Simulation summary

1. LiZr4TiGe4 (P4/m): SevenNet-l3i5 (machine-learned potential) C44 63.36 GPa, ν (Hill average) 0.306, vL (polycrystal) 5.387 km s⁻¹, transverse wave speed cT in a polycrystalline solid 2.848 km s⁻¹, Debye temperature (elastic) 356.2 K
2. Au3Zr (I4/mmm): MACE-MPA-0 (machine-learned potential) C44 70.22 GPa, ν (Hill average) 0.401, vL (polycrystal) 2.870 km s⁻¹, transverse wave speed cT in a polycrystalline solid 1.167 km s⁻¹, Debye temperature (elastic) 148.2 K
3. CdHg3Te4 (I-42m): GGA-PBEsol C44 20.59 GPa, ν (Hill average) 0.348, vL (polycrystal) 2.871 km s⁻¹, transverse wave speed cT in a polycrystalline solid 1.387 km s⁻¹, Debye temperature (elastic) 142.5 K
4. CaO6Ru2 (P-31m): r²SCAN C44 43.76 GPa, ν (Hill average) 0.317, vL (polycrystal) 5.827 km s⁻¹, transverse wave speed cT in a polycrystalline solid 3.019 km s⁻¹, Debye temperature (elastic) 433.5 K
5. CdPb2Se4Sn (R3m): PET-OMat-S (machine-learned potential) C44 20.60 GPa, ν (Hill average) 0.346, vL (polycrystal) 3.104 km s⁻¹, transverse wave speed cT in a polycrystalline solid 1.505 km s⁻¹, Debye temperature (elastic) 166.1 K
6. Al5As3In2P4 (R3m): PET-MAD-S 1.6 (machine-learned potential) C44 33.29 GPa, ν (Hill average) 0.272, hardness (Vickers, empirical estimate) 5.680 GPa, vL (polycrystal) 5.715 km s⁻¹, transverse wave speed cT in a polycrystalline solid 3.196 km s⁻¹, Debye temperature (elastic) 372.6 K